crystal & space group & theory & result \\
\hline
Mg3Rh2Pt & P4/mmm & DFT (r2SCAN) & distance to the convex hull 20 meV atom⁻¹; energy of cohesion 4.24 eV per atom; DOS at the Fermi level 0.38 per eV per atom; Sommerfeld parameter γ from the bare DOS at E_F 5.34 mJ/(mol K²); density 8.79 g cm⁻³; ΔE_f with SOC -0.612 eV per atom \\
Mn4Y3CaO12 & Pm, No. 6 & r2SCAN+U & distance to the convex hull 2 meV atom⁻¹; DOS at the Fermi level 0.07 per eV per atom; Sommerfeld parameter γ from the bare DOS at E_F 3.4 mJ/(mol K²); density 5.39 g cm⁻³ \\